Ca1 Ga12 Pd6 [#166] was studied in DFT (r2SCAN), where its real relative permittivity (n² − k²) at 633 nm equals -7.7 and its absorptive part ε_2 of the complex permittivity for 633 nm light equals 32. Within hybrid DFT (HSE06), In1 P2 Se6 Tl1 [#2] is found to have a calculated smallest direct band-gap energy E_g,dir of 2.35 eV, a calculated E_gap with SO coupling of 2.15 eV and a calculated min. direct gap (incl. SOC) of 2.29 eV. VRuIrPt [Pmmm] (on the lattice of VFeIrPt) was studied in LDA (VWN), where its density of states within about 0.2 eV of the Fermi energy equals 0.585 states/eV per atom and its mean Fermi velocity ⟨v_F⟩ equals 4.689 10⁵ m/s. Within r2SCAN+rVV10 with HSE06 band edges, a Bi(0001) coating on BP(110) is found to have a Φ_Bn of 1.38 eV. Ba3 O1 S1 Se1 [#11] was studied in r2SCAN+rVV10, where its bulk elastic modulus equals 25 GPa. Cl8 Li5 Mn1 [#65] was studied in r2SCAN+U, where its main component V_zz of the EFG tensor at Mn equals -3.89 ×10²¹ V/m², its asymmetry parameter of the electric field gradient at Mn equals 0.02, its magnitude of C_Q(Mn) equals 31.0 MHz and its highest-frequency Mn NQR line equals 9.30 MHz. Within DFT (r2SCAN), BaAu2O4 [I41/a] (at 600 K) is found to have an intragrain lattice thermal conductivity along a for a grain size of 100 nm of 3.6 W/m·K, a lattice thermal conductivity κ_L of an individual 100 nm crystallite along the b axis of 3.6 W/m·K and a lattice thermal conductivity κ_L of an individual 100 nm crystallite along the c axis of 4.3 W/m·K. Within r2SCAN+U shifted to the HSE06 gap, Ba1 In1 O6 Sr1 W1 [#15] is found to have a refractive index in the long-wavelength limit of 2.13, a clamped-ion dielectric permittivity ε(∞) of 4.52, a real part of the complex refractive index at 589 nm of 2.19, a static electronic birefringence of 0.061, a birefringence Δn at 589 nm of 0.064 and a photon energy at which the direct absorption coefficient reaches 1 μm⁻¹ of 3.02 eV. Within r2SCAN+U, the (311) surface of Sr2MnZrO6 [Fm-3m] (ending in O (out of SrO3) over Mn, SrO3 and Zr, from the bulk band edges) is found to have a surface ionization energy of 6.17 eV. CrO2F2 [P21/c] was studied in r2SCAN+rVV10, where its calculated band gap equals 2.87 eV. Within DFT (r2SCAN), a (110) slab of Bi1 Cd1 Cl1 S2 [#12] (11.3 Å film) is found to have a γ_surf of 0.33 J/m^2. tetragonal zircon BiVO4 [#141] (+0.8% biaxial strain in the (100) plane) was studied in DFT-PBEsol, where its calculated direct band gap equals 2.538 eV. Within DFT (r2SCAN), Fe1 Ir1 Sc4 [#15] is found to have a magnitude of the Sc spin magnetic moment with spin-orbit coupling of 0.26 μ_B and a magnitude of the Fe spin magnetic moment with spin-orbit coupling of 2.04 μ_B. Within DFT (r2SCAN), Fe1 Mg2 Rh3 [#123] is found to have an average Bader volume of Mg of 5.1 Å^3, an average Bader volume of Fe of 10.5 Å^3 and an average Bader volume of Rh of 21.6 Å^3. Within r2SCAN+SOC, mobile holes (h⁺) in La1 O2 Se1 Y1 [#11] is found to have a thermopower at 600 K for a doping level of 1e+18 cm⁻³ of 630 μV/K, a thermopower at 600 K for a doping level of 1e+19 cm⁻³ of 432 μV/K, a thermopower at 600 K for a doping level of 1e+20 cm⁻³ of 240 μV/K and a thermopower at 600 K for a doping level of 1e+21 cm⁻³ of 81 μV/K. LaPt3Ga2 [P6/mmm] was studied in DFT (r2SCAN), where its plasma energy ħω_p equals 5.68 eV, its r.m.s. Fermi speed equals 8.57 ×10⁵ m/s, its ρλ equals 13.6 ×10⁻¹⁶ Ω m², its minimum plasma frequency equals 3.69 eV, its largest intraband plasma frequency equals 8.33 eV and its product of resistivity and electron mean free path along the most favourable axis equals 7.06 ×10⁻¹⁶ Ω m². Al1 La1 Y2 [#71] was studied in DFT (r2SCAN), where its number of 5d electrons per lanthanum atom in filled states equals 2.3, its occupied La 5d band centre relative to E_F equals -1.19 eV, its number of 4f electrons per lanthanum atom in filled states equals 0.1, its occupied La 4f band centre relative to E_F equals -0.73 eV, its number of 4d electrons per yttrium atom in filled states equals 2.0 and its occupied Y 4d band centre relative to E_F equals -1.00 eV. Within DFT (r2SCAN), Fe1 Pd3 Sc4 [#123] is found to have a number of 3d electrons per scandium atom in filled states of 1.8, an occupied Sc 3d band centre relative to E_F of -2.13 eV, a number of 3d electrons per iron atom in filled states of 6.9, an occupied Fe 3d band centre relative to E_F of -1.81 eV, a number of 4d electrons per palladium atom in filled states of 9.3 and an occupied Pd 4d band centre relative to E_F of -3.73 eV. Ba1 Ir2 O6 [#83] was studied in DFT (r2SCAN), where its largest atomic magnetic moment equals 0.44 μ_B, its saturation magnetization equals 0.00 T, its magnitude of the spin polarization at the Fermi level equals 0.00 % and its energy change from FM to the most stable non-FM ordering equals -10 meV per magnetic atom. Cs4 Ge1 Te6 [#14] was studied in hybrid DFT (HSE06), where its calculated smallest direct band-gap energy E_g,dir equals 1.68 eV, its calculated E_gap with SO coupling equals 1.60 eV and its calculated min. direct gap (incl. SOC) equals 1.60 eV. Cu4 Ni3 Rh1 [#139] (at 10 GPa) was studied in PBEsol+DMFT, where its largest persistent d-electron local moment in the paramagnet equals 0.341 μ_B, its largest instantaneous d-shell magnetic moment equals 1.132 μ_B and its mass enhancement m*/m equals 1.795. CeBr2Cl [Cmcm] was studied in r2SCAN+rVV10, where its calculated band gap equals 1.03 eV. Within DFT (r2SCAN), Au1 Nb2 Ta3 [#123] is found to have a bulk elastic modulus of 197 GPa. La3Pd12Al [P4/mmm] was studied in DFT (r2SCAN), where its 11 component of the elastic stiffness tensor in Voigt notation equals 176 GPa, its 12 component of the elastic stiffness tensor in Voigt notation equals 95.7 GPa, its 13 component of the elastic stiffness tensor in Voigt notation equals 107 GPa, its 33 component of the elastic stiffness tensor in Voigt notation equals 177 GPa, its 44 component of the elastic stiffness tensor in Voigt notation equals 50.9 GPa and its 66 component of the elastic stiffness tensor in Voigt notation equals 45.4 GPa. MgZn3O4 [Cmmm] (-2.4% uniaxial strain along [100], other dimensions held) was studied in DFT (r2SCAN), where its strain energy equals 5.277 meV per atom and its uniaxial tensile stress (negative in compression) equals -7.857 GPa. Within r2SCAN+rVV10, hexagonal NiSb(0001)/orthorhombic Cu3Sn(001) is found to have a work of separation per unit area of 2.20 J/m^2, a minimum interfacial distance of 2.36 angstrom and a contact potential difference (CPD) of -0.04 eV. Within r2SCAN+rVV10, Hf1 O6 Se2 [#146] is found to have a distance to the convex hull of 45 meV per atom, an E_coh of 5.04 eV atom⁻¹, a density of 5.25 g/cm3 and a formation energy E_f calculated with spin–orbit coupling (SOC) of -1.796 eV atom⁻¹. Within hybrid DFT (HSE06), HgGa2Te2Se2 [P1] is found to have an electron band mass of 0.13 mₑ. A (010) slab of Ba2 O5 Sc2 [#55] (terminated by O over BaSc, from the bulk band edges) was studied in hybrid DFT (HSE06), where its E_vac − E_CBM equals 0.36 eV. A Ru interstitial defect in 2H-WS2 [#194] was studied in hybrid DFT (HSE06), where its transition level ε(+2/+1) measured from the VBM equals 0.32 eV, its transition level ε(+2/+1) measured down from the CBM equals 1.27 eV, its transition level ε(+1/0) measured from the VBM equals 0.55 eV, its transition level ε(+1/0) measured down from the CBM equals 1.04 eV, its transition level ε(0/-1) measured from the VBM equals 1.04 eV and its transition level ε(0/-1) measured down from the CBM equals 0.55 eV. PdGe [P63/mmc] was studied in LAK (remark: doubtful: it includes the strain energy of another functional's geometry), where its total-energy difference E − E_Pnma equals 102.5 meV per atom. Within r2SCAN+rVV10 shifted to the HSE06 gap, KPrSiS4 [P21] is found to have a refractive index in the long-wavelength limit of 2.17, a clamped-ion dielectric permittivity ε(∞) of 4.70, a real part of the complex refractive index at 589 nm of 2.25, a static electronic birefringence of 0.069, a birefringence Δn at 589 nm of 0.084 and an Abbe number V_d of 20.